| compound | space group | system | functional | remark | result |
|---|---|---|---|---|---|
| Hf2Zn3Al | Pmm2, no. 25 | - | DFT-r2SCAN | - | real dielectric function ε1(633 nm) 2.6; imaginary part of the dielectric function at 633 nm 17 |
| AlTiBO5 | P21/c, no. 14 | nonmagnetic calculation | r²SCAN+U | - | cell volume per atom 9.1 Å³/atom |
| K2ThRe2N6 | C2/m | - | DFT-r2SCAN | - | ΔE_hull 44 meV atom⁻¹; cohesive energy (E_coh) 5.37 eV/atom; D_calc 6.08 g/cm^3; formation energy with SOC -0.677 eV/atom |
| amorphous Cu64La23Mg13 | - | - | DFT-r2SCAN | a learned potential made the glass | electrical resistivity at 300 K from the Kubo-Greenwood formula 128 μΩ·cm |
| Ag2CdSnS4 | Pm, no. 6 | p-type carriers | r²SCAN + SOC | The undoped crystal's own electrons and holes change the coefficient by 10 μV/K or more up to 10²⁰ per cm³ at 300 K, up to 10²⁰ at 600 K and up to 10²⁰ at 900 K, and the second set's often at heavier doping and lower temperature too. Those values, of which some even have their sign reversed, hang on the gap, and on giving electrons and holes the same relaxation time. r2SCAN can close a real gap. HSE06 gives these bands a gap of 0.41 eV | peak τ-scaled power factor σS²/τ at 300 K 5.0 ×10¹⁰ W/(m K² s); peak τ-scaled power factor σS²/τ at 600 K 15 ×10¹⁰ W/(m K² s); peak τ-scaled power factor σS²/τ at 900 K 26 ×10¹⁰ W/(m K² s) |
| TaRuZn | Cmcm, no. 63 | - | DFT-r2SCAN | - | Ta 5d contribution to N(EF) in states per eV per Ta atom 0.45; Ru 4d contribution to N(EF) in states per eV per Ru atom 0.27; Zn 3d contribution to N(EF) in states per eV per Zn atom 0.012 |
| Nb5Mo4Zn | P4/mmm, no. 123 | - | DFT-r2SCAN | - | number of 4d electrons per niobium atom in filled states 4.2; mean energy of the filled niobium 4d states measured from the Fermi level -2.10 eV; number of 4d electrons per molybdenum atom in filled states 5.3; mean energy of the filled molybdenum 4d states measured from the Fermi level -2.02 eV; number of 3d electrons per zinc atom in filled states 9.9; mean energy of the filled zinc 3d states measured from the Fermi level -7.23 eV |
| CrGe | P213, no. 198 | +0.5% isotropic strain within the (001) plane | DFT-PBEsol | - | magnetization M 0.38 Bohr magnetons per atom |